Calculated properties

crystal & symmetry & method & bulk modulus [GPa] \\
\hline
Mn$_{5}$NiRhPd & No. 123 & r²SCAN & 128 \\